{"formula": "lithium metatitanate", "sg": "C2/c", "xc": "DFT (PBE)", "conventional cell volume (Z = 4) [Å³]": 254.4}